Simulation summary

With HSE06+D3, we obtain for Bi<sub>2</sub>S<sub>2</sub>BrCl [Pmm2, no. 25] a calculated band gap of 2.28 eV.

Calculations on electrons in NdZnPO [R-3m] with r2SCAN + spin-orbit coupling yield a highest power factor over relaxation time (with a coefficient of at least 100 microvolt per K, 300 K) of 17 ×10¹⁰ W/(m K² s).

Calculations on holes in DyMgIn [P-62m] with r2SCAN + spin-orbit coupling (remark: The undoped crystal's own electrons and holes change the coefficient by 10 μV/K or more up to 10²⁰ per cm³ at 300 K, up to 10²¹ at 600 K and up to 10²¹ at 900 K, and the second set's often at heavier doping and lower temperature too. Those values, of which some even have their sign reversed, hang on the overlap, and on giving electrons and holes the same relaxation time. r2SCAN can close a real gap. In the DFT code and without spin-orbit coupling, HSE06 gives these bands no gap) yield a highest power factor over relaxation time (300 K) of 2.8 ×10¹⁰ W/(m K² s), a highest power factor over relaxation time (600 K) of 5.9 ×10¹⁰ W/(m K² s) and a highest power factor over relaxation time (900 K) of 6.8 ×10¹⁰ W/(m K² s).

Calculations on Mg2SbAs3 [C2] with PBEsol yield a hole mass (harmonic mean over directions) of 0.285 m_e, a shear modulus (Hill average) of 14.93 GPa, a Young's modulus (Hill average) of 39.36 GPa, a highest zone-centre vibration of the computed cell of 291.5 cm⁻¹, an energy of mixing from MgAs2 and MgSb2 in the I4122 structure of 3.777 meV/atom and a Poisson's ratio (Hill average) of 0.318.

With r2SCAN, we obtain for the TlZnEr(20-23) surface [P6<sub>3</sub>/mmc, no. 194] (terminated by half a layer of Er over Zn) an outer atoms move out from slab middle (Er) of -0.29 Å.

With r2SCAN, we obtain for Sc<sub>3</sub>TeS [P2<sub>1</sub>/m, no. 11] an interband ε2 (3 eV) of 7.0 and an interband ε2 (5 eV) of 6.9.

With r2SCAN, we obtain for IrRh<sub>2</sub>Ta<sub>3</sub> [P4/mmm, no. 123] a wavelength (dip in reflectance) of 720 nm and a reflectance (dip in reflectance) of 45 %.

Calculations on the CuAu<sub>3</sub>Hf<sub>2</sub>(1 1 0) surface [P4mm, no. 99] (4.9 Å film) with optB88-vdW (remark: doubtful) yield a density of states within about 0.2 eV of the Fermi level of 0.374 states/eV per atom.